* In1 Mo1 O3(1 0 -2) surface in P2_1/m, No. 11: r²SCAN+U+rVV10 (remark: perhaps lowered by a distortion) γ_surf 0.9 J m⁻²
* Zn2Sn2SbP3 in C2, (100) surface: r²SCAN+rVV10 γ_surf 0.8 J m⁻²
* Bi4 O4 Se3(0 1 0) surface in Cm, No. 8: DFT-r2SCAN γ_surf 0.5 J m⁻²
* ordered Mg0.5Hg0.25Zn0.25Se(1 1 0) surface in I-42m, No. 121: r²SCAN+rVV10 γ_surf 0.5 J m⁻²
* As1 Nb3 S6(0001) surface in P6_322, No. 182: DFT-r2SCAN γ_surf 0.1 J m⁻²
* YMn2GaGe in I4mm, (112) surface: DFT-r2SCAN γ_surf 1.3 J m⁻²
* C1 N3 Zr4(11-20) surface in P-3m1, No. 164, 4.8 Å film: PET-OMat-S (machine-learned potential) γ_surf 2.2 J m⁻²
* Ba3Bi2O in Cmcm, (111) surface: r²SCAN+rVV10 γ_surf 0.5 J m⁻²
* Gd2 Ir3 Zn1(02-21) surface in R-3m, No. 166: DFT-r2SCAN γ_surf 1.8 J m⁻²
* ThCr2Si2 in I4/mmm, (112) surface: DFT-r2SCAN γ_surf 1.7 J m⁻²
* Cd2 Hg1 Te3(1 0 0) surface in Cmc2_1, No. 36: DFT-r2SCAN γ_surf 0.2 J m⁻²
* C3 Hf1 Ti5(0 1 0) surface in C2/m, No. 12: DFT-r2SCAN γ_surf 2.5 J m⁻²